We ran LDA on AgFeIr<sub>2</sub> [Fm-3m, No. 225] and found that its density of electronic states g(E) within roughly 0.2 eV on either side of the Fermi level is 1.013 states/eV per atom, its Fermi-surface average of v<sub>F</sub> is 3.023 10⁵ m/s, its DOS spin polarization near E<sub>F</sub> is 62.40 % and its largest local magnetic moment (spin contribution) is 2.785 Bohr magnetons.
We ran vdW-DF-cx on Sc<sub>6</sub>RuTe<sub>2</sub> [P-62m, No. 189] (remark: doubtful: the cells may differ in a second way, such as a distortion that only some of them made, so their differences needn't come from the stated change) and found that its density of electronic states g(E) within roughly 0.2 eV on either side of the Fermi level is 1.051 states/eV per atom.
When V<sub>4</sub>ZnSnC<sub>2</sub> [P-6m2, No. 187] is calculated with r2SCAN, the density of electronic states g(E) within roughly 0.2 eV on either side of the Fermi level is 0.661 states/eV per atom.
When V2TeSe6 [P-31m] is calculated with rev-vdW-DF2, the density of electronic states g(E) within roughly 0.2 eV on either side of the Fermi level is 1.000 states/eV per atom, the DOS spin polarization near E<sub>F</sub> is 92.92 % and the largest local magnetic moment (spin contribution) is 1.300 Bohr magnetons.
When La<sub>2</sub>Cu<sub>4</sub>P<sub>3</sub> [I-4m2, No. 119] is calculated with vdW-DF3-opt2, the density of electronic states g(E) within roughly 0.2 eV on either side of the Fermi level is 0.526 states/eV per atom.
We ran revTPSS on Hf<sub>2</sub>Ti<sub>3</sub>Ir [R-3m, No. 166] and found that its density of electronic states g(E) within roughly 0.2 eV on either side of the Fermi level is 1.280 states/eV per atom.
When a CoNi<sub>2</sub>Zn(100) slab [I4/mmm, No. 139] (7.1 Å thick layer) is calculated with r2SCAN, the density of electronic states g(E) within roughly 0.2 eV on either side of the Fermi level is 0.699 states/eV per atom and the largest local magnetic moment (spin contribution) is 2.046 Bohr magnetons.
When In<sub>3</sub>Al<sub>2</sub>P<sub>2</sub>Sb<sub>3</sub> [R3m, No. 160] (fixed Ga<sub>3</sub>Al<sub>2</sub>P<sub>2</sub>Sb<sub>3</sub> cell) is calculated with r²SCAN+SOC, the density of electronic states g(E) within roughly 0.2 eV on either side of the Fermi level is 0.091 states/eV per atom.
When ordered MoSb<sub>0.5</sub>P<sub>0.5</sub> [Pmn2<sub>1</sub>, No. 31] is calculated with LDA, the density of electronic states g(E) within roughly 0.2 eV on either side of the Fermi level is 0.576 states/eV per atom.
We ran HSE06 on YCu<sub>2</sub>Sn<sub>2</sub> [P4/nmm, No. 129] (under biaxial strain of -1% in the (001) plane) and found that its density of electronic states g(E) within roughly 0.2 eV on either side of the Fermi level is 0.281 states/eV per atom, its E(ε) − E(0) is 1.669 meV/atom and its average in-plane stress (σ<sub>xx</sub> + σ<sub>yy</sub>)/2 (tensile > 0) is -1.308 GPa.
When MgCu<sub>3</sub> [I4/mmm, No. 139] is calculated with PBEsol, the density of electronic states g(E) within roughly 0.2 eV on either side of the Fermi level is 0.300 states/eV per atom, the Fermi-surface average of v<sub>F</sub> is 10.64 10⁵ m/s, the direction-averaged ω<sub>p</sub> is 8.470 eV, the Drude plasma frequency for light polarized in the basal plane is 8.330 eV, the Drude plasma energy ħω_p along the c axis is 8.742 eV and the mean ρ<sub>0</sub> × λ over crystal directions is 7.439 10⁻¹⁶ Ω m².
We ran LDA (VWN) on CrFePt6 [P4/mmm] and found that its density of electronic states g(E) within roughly 0.2 eV on either side of the Fermi level is 1.363 states/eV per atom, its DOS spin polarization near E<sub>F</sub> is 25.98 % and its largest local magnetic moment (spin contribution) is 3.264 Bohr magnetons.
When PtPdAg<sub>4</sub> [Pmmm, No. 47] is calculated with HSE06, the density of electronic states g(E) within roughly 0.2 eV on either side of the Fermi level is 0.215 states/eV per atom, the Voigt–Reuss–Hill shear modulus is 39.11 GPa, the Young's modulus E in the Hill approximation is 106.0 GPa, the ν<sub>H</sub> is 0.356, the longitudinal wave velocity of the polycrystalline aggregate is 3.784 km/s and the S-wave velocity of the polycrystalline material is 1.791 km/s.
When CrRh [Pmma] (at 2 GPa) is calculated with BLYP, the density of electronic states g(E) within roughly 0.2 eV on either side of the Fermi level is 1.150 states/eV per atom and the Fermi-surface average of v<sub>F</sub> is 3.206 10⁵ m/s.
When a (010) film of AuAg4Sn (about 9 Å thick (on the ordered crystal's own axes), with Ga for the outermost Sn) is calculated with HSEsol (remark: doubtful), the density of electronic states g(E) within roughly 0.2 eV on either side of the Fermi level is 0.318 states/eV per atom.
When LaCuAg3Si2 [Amm2] (-3% biaxial strain in the (001) plane) is calculated with r2SCAN, the density of electronic states g(E) within roughly 0.2 eV on either side of the Fermi level is 0.312 states/eV per atom and the average in-plane stress (σ<sub>xx</sub> + σ<sub>yy</sub>)/2 (tensile > 0) is -4.017 GPa.